r2SCAN+rVV10 with HSE06 band edges gives a silicon(110)/copper gallium diselenide (110) stack a valence-band offset (Si minus CuGaSe2) of 0.19 eV.
the RPA on formation and cohesion (on r2SCAN's orbitals) gives cubic Sc4PS3 (Pm-3m, no. 221) a RPA cohesive energy of 5.38 eV/atom and a RPA formation energy of -1.97 eV/atom.